Calculated properties

With HSE12s, we obtain for MgSc2Se in R-3m a conventional cell volume (hexagonal axes) of 275.5 Å³, a number of formula units Z of 3 and a volume per atom of 22.95 Å³.

Calculations on hexagonal Al2Zn3Ca in P6/mmm with r²SCAN yield a unit cell volume (Z = 1) of 106.9 Å³.

With GGA-PBE, we obtain for cubic Hf4CN3 in Pm-3m a unit cell volume (Z = 1) of 94.96 Å³ and a volume per atom of 11.87 Å³.

With GGA-PBEsol, we obtain for monoclinic Ga3SiCPN2 in Pm a cell volume V (8 atoms) of 102.9 Å³.